EuB2O3F2 in P21/c; r2SCAN+U, with Eu²⁺ and U = 5 eV; position of the lowest unoccupied 4f level (r2SCAN+U): 13.7 eV; r2SCAN+U energy of the highest occupied 4f state: 2.8 eV